DFT results

r2SCAN+rVV10 shifted to the HSE06 gap predicts that SrBi2Te4 (space group R-3m) has a calculated absorption threshold measured from the band-gap energy of 0.26 eV, an energy at which direct absorption first reaches 10 per micrometre of 1.82 eV, a 589 nm absorption coefficient due to k-conserving transitions of 26 per μm and an ideal solar cell efficiency η (thickness L = 0.5 μm, direct absorption) of 26.0 %.

r2SCAN+rVV10 predicts that RbGdHgS$_{3}$ (space group Cmcm, orthorhombic) has an electron effective mass m* of 0.37 m_0.